Crystal & Symmetry & Case & Method & Result \\
\hline
Co3PdGeSi3 & R3 & - & PET-OMat-S (machine-learned potential) & enthalpy of formation -0.41 eV/atom \\
EuCrTeO6 & P-31c & 151Eu Mössbauer spectrum & r2SCAN & isomeric shift of Eu referred to EuF$_{3}$ -2.0 mm/s \\
LaAlSi & I-4m2 & - & r2SCAN & number of electrons in occupied 3p states per Si atom 2.9; DOS-weighted average of E − E$_{F}$ over occupied Si 3p states -3.21 eV \\
SrO2 & Immm & - & r²SCAN + SOC & valence-band spin splitting Δ$_{v}$ 0.00 meV; valence-band spin-splitting coefficient α 0.00 eV Å; conduction-electron spin splitting 0.00 meV; conduction-band spin-splitting constant α 0.00 eV Å \\